Formula, Space group, Functional, Remark, Result
Ca4CdPb2, R-3m, r²SCAN, -, unit-cell volume (hexagonal axes) 676.6 Å³; number of formula units Z 3
MgCu4Sn, F-43m, r²SCAN, -, unit-cell volume (24 atoms) 340.8 Å³
NaCl-type FeN, -, GGA-PBE, not the ground state; doubtful, unit-cell volume (Z = 4) 66.01 Å³
MgZrO3, R32, r2SCAN+rVV10, -, "unit-cell volume (hexagonal axes, 30 atoms) 346.8 Å³"
Lu4TeS5, Pm, vdW-DF2, -, unit-cell volume 273.3 Å³; number of atoms in the cell 10; volume per atom 27.33 Å³
FeCoNi2B2, Fmm2, GGA-PBEsol, -, unit-cell volume (24 atoms) 204.1 Å³; volume per atom 8.506 Å³
Ti3AlO, Cmcm, r²SCAN, -, unit-cell volume (20 atoms) 274.0 Å³
KRbZrClI3Br2, P1, PET-OMat-S (machine-learned potential), -, unit-cell volume 374.8 Å³; number of formula units Z 1